Calculated properties

According to r2SCAN+rVV10, SnGeIn4Te8 (C2/m) has a cell volume of 862.7 Å³ and a number of formula units Z of 2. At the LDA level, Cd2 Mg2 Na1 P3 (R$\bar{3}$m, #166) shows a cell volume (hexagonal axes, Z = 3) of 501.4 Å³. At the PBEsol level, B3 N1 Ti3 (Cmcm, #63) shows a cell volume of 259.0 Å³, a number of atoms in the cell of 28 and a volume per atom of 9.248 Å³. At the vdW-DF level, RuO2 (Pa-3) shows a cell volume of 120.5 Å³, a number of atoms in the cell of 12 and a volume per atom of 10.04 Å³. According to r2SCAN, Ge3 Sn1 Te4 (R3m, #160) has a cell volume (hexagonal axes) of 711.3 Å³, a number of formula units Z of 3 and a volume per atom of 29.64 Å³. At the PET-OMAD-S (machine-learned potential) level, N3 Nb1 Ti2 (I4/mmm, #139) shows a cell volume (Z = 2) of 116.9 Å³. According to r2SCAN+rVV10, VSe4At (C2/c) has a cell volume of 676.8 Å³ and a number of formula units Z of 4. According to PBE+U, F7 Mn3 Na1 (Imma, #74) has a cell volume of 613.4 Å³, a number of formula units Z of 4 and a volume per atom of 13.94 Å³.